compound & symmetry & method & remark & result \\
\hline
AgPbSeF & P4/nmm & vdW-DF3-opt1 & - & cell volume V 158.0 Å³; number of atoms in the cell 8 \\
Sn$_{2}$SbTe$_{2}$Se & Pm & r2SCAN+rVV10 & - & unit cell volume (12 atoms) 381.0 Å³ \\
tetragonal Ba$_{2}$CoSi$_{2}$O$_{7}$ & - & DFT (PBEsol) & - & cell volume V (24 atoms) 360.0 Å³ \\
BaSrZr$_{2}$SeS$_{5}$ & P2$_{1}$/m & r2SCANh & - & conventional cell volume 489.8 Å³; number of formula units Z 2 \\
WTe2 & P-6m2 & rVV10 & - & cell volume V (12 atoms) 323.8 Å³ \\
Fr$_{2}$KLuI$_{6}$ & Fm$\bar{3}$m & DFT (r2SCAN) & - & cell volume V 2002 Å³; number of formula units Z 4 \\
ScMnPd$_{2}$ & P4$_{2}$/mmc & DFT (r2SCAN) & - & cell volume (Z = 4) 262.1 Å³ \\
CrCoCuPb & F$\bar{4}$3m & MACE-MPA-0 (machine-learned potential) & - & volume of the unit cell 244.3 Å³; number of atoms in the cell 16 \\
Na$_{19}$Sm$_{13}$Bi$_{8}$O$_{40}$ & P1 & r2SCAN+rVV10 & - & conventional cell volume (Z = 1) 1195 Å³ \\
MgHgSi$_{2}$As$_{4}$ & I$\bar{4}$ & DFT (PBEsol) & - & unit cell volume 377.8 Å³; number of atoms in the cell 16; volume per atom 23.61 Å³ \\
FrAgCu$_{2}$Se$_{2}$ & C2/m & DFT (PBEsol) & - & cell volume V (12 atoms) 368.9 Å³ \\
A-type Y$_{2}$O$_{3}$ & P$\bar{3}$m1 & DFT (r2SCAN) & - & cell volume 67.66 Å³; number of formula units Z 1 \\
Lu$_{2}$Tl$_{2}$SSe$_{3}$ & P3m1 & DFT (r2SCAN) & - & unit-cell volume (8 atoms) 217.6 Å³ \\
TiV$_{3}$Pd$_{8}$ & C2/m & DFT (PBEsol) & doubtful: it relaxed to a cell whose proportions differ from the given one's by over 8% & volume of the unit cell (24 atoms) 337.6 Å³; volume per atom 14.07 Å³ \\
LaAuCdAs2 & P3m1 & PET-OMAD-S (machine-learned potential) & - & volume of the unit cell (5 atoms) 118.8 Å³ \\
C$_{7}$H$_{6}$IN$_{3}$O$_{4}$S$_{2}$ & P1 & SevenNet-l3i5+D3(BJ) (machine-learned potential) & - & unit cell volume 269.7 Å³; number of atoms in the cell 23 \\
CaMn$_{2}$As$_{2}$ & I4/mmm & DFT (r2SCAN) & - & cell volume V 204.4 Å³; number of formula units Z 2 \\
K2SnTeO6 & R3 & hybrid DFT (HSE06) & - & unit cell volume (hexagonal axes, Z = 3) 466.2 Å³ \\
Ge & - & GFN1-xTB (tight binding) & - & unit cell volume 195.1 Å³; number of atoms in the cell 8; volume per atom 24.39 Å³ \\
BaAu$_{2}$ZnGa & I$\bar{4}$m2 & optB86b-vdW & - & unit-cell volume (10 atoms) 228.9 Å³; volume per atom 22.89 Å³ \\
UB2 & P6/mmm & r2SCAN+D3 & - & conventional cell volume 32.94 Å³; number of formula units Z 1 \\
Hf$_{3}$GaN & Cmcm & DFT (r2SCAN) & - & unit cell volume (Z = 4) 326.4 Å³ \\
NaMg$_{16}$Zn$_{15}$HTe$_{31}$ & Cm & HSEsol & - & cell volume (Z = 2) 3927 Å³ \\
NaAlP$_{2}$ & I$\bar{4}$m2 & DFT (r2SCAN) & - & unit cell volume 154.7 Å³; number of formula units Z 2 \\
MgCd$_{2}$ZnS$_{4}$ & Pm & DFT (PBEsol) & - & unit-cell volume 182.0 Å³; number of formula units Z 1; volume per atom 22.74 Å³ \\
NaSnS$_{2}$ & R$\bar{3}$m & DFT (r2SCAN) & - & unit cell volume (hexagonal axes, 12 atoms) 263.8 Å³ \\
Ca2Cu2Ga & Immm & DFT (r2SCAN) & - & cell volume 204.9 Å³; number of atoms in the cell 10 \\
EuRhSi$_{3}$ & I4mm & DFT (r2SCAN) & - & volume of the unit cell (10 atoms) 174.3 Å³ \\
Sr3Hf2TiO9 & P-3m1 & DFT (r2SCAN) & - & unit cell volume 198.8 Å³; number of atoms in the cell 15; volume per atom 13.25 Å³ \\
Cu$_{8}$Pt$_{3}$ & C2/m & DFT (PBEsol) & - & cell volume (Z = 2) 274.3 Å³ \\
NaCdAlF$_{6}$ & P6$_{3}$22 & r2SCAN+rVV10 & - & unit-cell volume (18 atoms) 222.7 Å³ \\
W$_{4}$Mo$_{4}$Cr & Fmmm & DFT (PBEsol) & - & conventional cell volume 543.4 Å³; number of atoms in the cell 36 \\